Simulation summary

* LiO$_2$ in Pbca, No. 61: DFT-r2SCAN vibrational entropy (50 K) 3.9 J/(mol K), vibrational entropy (100 K) 17.1 J/(mol K), vibrational entropy (200 K) 44.7 J/(mol K), vibrational entropy (298 K) 66.6 J/(mol K), vibrational entropy (600 K) 111.3 J/(mol K), vibrational entropy (1000 K) 147.6 J/(mol K)
* MnFe$_3$Al$_6$ in Amm2, No. 38: PBEsol+DMFT electronic heat capacity coefficient γ 63.11 mJ/(mol K²)
* amorphous As44Ge16P7Se33: r²SCAN+rVV10 (remark: a learned potential made the glass) vibrational entropy at 300 K 4.58 k_B per atom, zero-point energy 29.9 meV/atom
* Zr$_3$RuZn$_2$ in P4/mmm, No. 123: DFT-r2SCAN energy above hull 19 meV/atom, cohesive energy 4.82 eV/atom, states at Fermi level 0.26 per eV per atom, unenhanced Sommerfeld coefficient 3.66 mJ/(mol K²), density 7.78 g/cm³
* TiRhZn2 in P21/m: DFT-r2SCAN energy above hull 71 meV/atom, cohesive energy 3.74 eV/atom, states at Fermi level 0.54 per eV per atom, unenhanced Sommerfeld coefficient 5.04 mJ/(mol K²), density 8.20 g/cm³
* C11b Cr$_2$Al in I4/mmm, No. 139, -1.6% biaxial strain in the (110) plane: PBEsol+DMFT electronic heat capacity coefficient γ 9.423 mJ/(mol K²)
* Rb3K2US6 in C2/m: r²SCAN+rVV10 energy above hull 72 meV/atom, cohesive energy 3.78 eV/atom, states at Fermi level 0.84 per eV per atom, unenhanced Sommerfeld coefficient 23.8 mJ/(mol K²), density 3.44 g/cm³, formation energy with spin-orbit coupling -1.395 eV/atom
* TiRhIrIn in I-4m2, No. 119: DFT-r2SCAN energy above hull 20 meV/atom, cohesive energy 5.64 eV/atom, states at Fermi level 0.28 per eV per atom, unenhanced Sommerfeld coefficient 2.60 mJ/(mol K²), density 12.2 g/cm³, formation energy with spin-orbit coupling -0.721 eV/atom